According to r2SCAN+rVV10 with HSE06 band edges, AlP(100) on top of cubic ZnS(100), fit 2 (remark: this method missed its lab check) has a conduction-band offset (AlP minus ZnS) of -0.88 eV.

At the HSE06 level, Pb$_{3}$MnCl$_{8}$ (C222, #21) shows a calculated direct band gap of 3.60 eV and a calculated E$_{g}$ (with SOC) of 2.72 eV.

At the r2SCAN+rVV10 level, Mg(BF4)2 (C2/c) shows a closest B–F contact distance of 1.34 Å and a closest Mg–F contact distance of 1.95 Å.

According to rVV10, CuSnBi (R$\bar{3}$m, #166) has a stiffness matrix element C33 of 60.40 GPa, a stiffness matrix element C44 of 16.47 GPa, a Hill-averaged Poisson ratio of 0.400, a polycrystalline longitudinal sound velocity of 2.878 km/s, a polycrystalline shear wave velocity of 1.177 km/s and a θ$_{D}$ from the mean sound velocity of 134.5 K.

At the r2SCAN+rVV10 with HSE06 band edges level, Cc Cu2SnS3(010) on C2/m As2Te3(001) shows a valence-band offset (Cu$_{2}$SnS$_{3}$ minus As$_{2}$Te$_{3}$) of -0.48 eV and a conduction-band offset (Cu$_{2}$SnS$_{3}$ minus As$_{2}$Te$_{3}$) of -0.54 eV.

According to r2SCAN+U, Li$_{3}$CoMnO$_{6}$ (C2, #5) has a density of states effective mass for electrons of 4.5 m0, an effective conduction band density of states (300 K) of 2.4e+20 per cm³, a separation between the lowest conduction band and the next one of the same spin of 0.23 eV, an energy separation to the opposite-spin conduction band minimum of 0.70 eV, an effective mass of holes of 2.4 m0 and a valence band DOS mass of 2.4 m0.

At the PBEsol level, MgInGaHfO6 (R3) shows a stiffness matrix element C33 of 261.4 GPa, a stiffness matrix element C44 of 70.56 GPa, a Γ-point frequency of the computational cell's topmost phonon branch of 661.7 cm-1, a mixing enthalpy with respect to R3 MgGa$_{2}$HfO$_{6}$ and R3 MgIn$_{2}$HfO$_{6}$ of 12.29 meV/atom, a Hill-averaged Poisson ratio of 0.317 and a polycrystalline longitudinal sound velocity of 6.168 km/s.

At the r2SCAN+rVV10 level, Pd$_{2}$SnO$_{6}$ (C2/m, #12) shows an upper limit of the phonon spectrum of 634 cm-1, a highest longitudinal-optic mode frequency at the Brillouin zone centre of 634 cm-1, a mean phonon frequency of 408 cm-1, a Debye characteristic temperature from the first moment of the phonon spectrum of 783 K, a maximum phonon gap of 69 cm-1 and a vibrational energy at 0 K of 75.9 meV/atom.

At the HSE06 level, Ba$_{2}$NbMoO$_{6}$ (Fm$\bar{3}$m, #225) shows a calculated band gap of 1.18 eV.

At the r2SCAN+rVV10 level, C6H18SSi2 (C2/c) shows a m$_{e}$* of 0.57 m0.

At the r2SCAN+U level, Mn$_{3}$Cr$_{3}$O$_{8}$ (C2/m, #12) shows a density of states effective mass for electrons of 2.2 m0, an effective conduction band density of states (300 K) of 8.3e+19 per cm³, a separation between the lowest conduction band and the next one of the same spin of 1.42 eV, an effective mass of holes of 9.2 m0, a valence band DOS mass of 7.7 m0 and an effective density of states at the valence band edge at 300 K of 5.4e+20 per cm³.

At the r2SCAN+rVV10 level, MgAl2S4 on HfNI shows a binding energy between the layers of 13.89 meV/Å², an interlayer distance of 3.677 Å and an interface dipole energy of -0.019 eV.

At the r²SCAN level, Ca$_{2}$GaTaO$_{6}$ (C2/m, #12) shows a hole effective mass along [010] of 1.3 m0, a hole effective mass along the c axis of 1.4 m0 and a hole effective mass along a* of 16 m0.

According to r²SCAN, RaNbO$_{3}$ (Pm$\bar{3}$m, #221) has a niobium 4d occupation number per atom of 2.9, a mean energy of the filled niobium 4d states measured from the Fermi level of -4.84 eV, an oxygen 2p occupation number per atom of 4.9 and a mean energy of the filled oxygen 2p states measured from the Fermi level of -5.47 eV.

According to r²SCAN, Co<sub>2</sub>NdB<sub>2</sub> (I4/mmm) has a CIE 1976 lightness of 76, a color coordinate a* of 0.00, a CIE b* of 9 and a CIELAB chroma of 9.

At the r²SCAN level, NbFeCoZn (F$\bar{4}$3m, #216) shows an average volume of niobium atoms by Bader partitioning of 13.9 Å³, an average volume of iron atoms by Bader partitioning of 13.1 Å³, an average volume of cobalt atoms by Bader partitioning of 13.4 Å³ and an average volume of zinc atoms by Bader partitioning of 12.5 Å³.

According to r2SCAN+rVV10, SrPb$_{3}$Se$_{4}$ (I4/mmm, #139) has an average net Bader charge per Sr atom of 1.50 e, an average net Bader charge per Pb atom of 0.94 e and an average net Bader charge per Se atom of -1.08 e.

At the r²SCAN level, Ba2Sm2Mn4O11 (Ibam) shows a compression modulus of 139 GPa.

At the r2SCAN+rVV10 level, ordered Ca$_{4}$Sb$_{2.5}$As$_{0.5}$ (I$\bar{4}$, #82) shows an arsenic electric field gradient (V$_{zz}$) of 4.41 ×10²¹ V/m², an As-site field-gradient asymmetry parameter of 0.00, an unsigned quadrupole coupling constant (QCC) of As of 33.2 MHz and a max. NQR freq. (As) of 16.6 MHz.

According to r2SCAN+SOC, holes in rosiaite-type lead metaantimonate has a S at carrier concentration 1e+18 cm⁻³ and T = 300 K of 510 uV/K, a S at carrier concentration 1e+19 cm⁻³ and T = 300 K of 315 uV/K, a S at carrier concentration 1e+20 cm⁻³ and T = 300 K of 138 uV/K and a S at carrier concentration 1e+21 cm⁻³ and T = 300 K of 46 uV/K.

At the r²SCAN level, La$_{2}$Pd$_{2}$GeSb (P$\bar{6}$m2, #187) shows a closest Pd–Ge contact distance of 2.59 Å, a closest Pd–Sb contact distance of 2.59 Å and a closest La–Pd contact distance of 3.27 Å.

According to r2SCAN+rVV10, neutral Va$_\text{Bi}$ in rhombohedral bismuth telluride (R$\bar{3}$m, #166) (Bi-rich) has an unrelaxed E$_{form}$ of 2.65 eV.

At the r2SCAN+rVV10 level, Ba$_{2}$ZnBi$_{2}$ (Ibam, #72) (at 300 kelvin) shows a single-grain lattice thermal conductivity κ$_{l}$ (a axis, 100 nm grain) of 0.98 W/mK, a lattice contribution to the thermal conductivity along b within one grain of size 100 nm of 0.78 W/mK and a lattice thermal conductivity along the c axis within a single 100 nm grain of 1.2 W/mK.

According to r2SCAN+U, Ni$_{2}$O(SO$_{4}$) (C2/m, #12) (at 300 kelvin) has a percentage ratio of third-order to harmonic forces under classical thermal sampling of 14.

According to r²SCAN, ScNi$_{4}$Sn (F$\bar{4}$3m, #216) has a real part of the relative permittivity at 633 nm of 4.8 and an imaginary permittivity ε″ at 633 nm of 23.

According to r²SCAN, Ag$_{2}$GeS$_{3}$ (Imm2, #44) has an average net Bader charge per Ag atom of 0.45 e, an average net Bader charge per Ge atom of 1.37 e and an average net Bader charge per S atom of -0.76 e.

According to HSE06+SOC, holes in SrLaAlS$_{4}$ (P2$_{1}$/m, #11) has a maximum S²σ/τ at 300 K of 10 ×10¹⁰ W/(m K² s), a maximum S²σ/τ at 600 K of 21 ×10¹⁰ W/(m K² s) and a maximum S²σ/τ at 900 K of 29 ×10¹⁰ W/(m K² s).

According to r2SCAN+rVV10, CsSbS6 (P21/c) has a 46 component of the elastic stiffness tensor in Voigt notation of 0.7 GPa.

According to r²SCAN, BeB$_{2}$ON$_{2}$ (Cmc2$_{1}$, #36) has a magnetization M of 0.00 μB/atom.

According to r2SCAN+U, MnTiTeO$_{6}$ (P$\bar{3}$1c, #163) has a density of states effective mass for electrons of 1.5 m0, an effective conduction band density of states (300 K) of 4.5e+19 per cm³, a separation between the lowest conduction band and the next one of the same spin of 0.00 eV, an effective mass of holes of 5.4 m0, a valence band DOS mass of 9.5 m0 and an effective density of states at the valence band edge at 300 K of 7.4e+20 per cm³.

At the r²SCAN level, SrZr$_{3}$N$_{4}$ (P6$_{3}$/mmc, #194) shows a 11 component of the elastic stiffness tensor in Voigt notation of 394 GPa, a 12 component of the elastic stiffness tensor in Voigt notation of 112 GPa, a 13 component of the elastic stiffness tensor in Voigt notation of 106 GPa, a 33 component of the elastic stiffness tensor in Voigt notation of 400 GPa and a 44 component of the elastic stiffness tensor in Voigt notation of 129 GPa.

At the r²SCAN level, chalcopyrite magnesium silicon phosphide (+1% uniaxial strain parallel to [110]) (remark: without LO-TO splitting) shows a maximum zone-center phonon frequency (no LO-TO splitting) of 481 cm-1.